First-principles data

G-phase Ni₁₆Zr₆Ge₇ / r2SCAN meta-GGA / bulk modulus B_0 190 GPa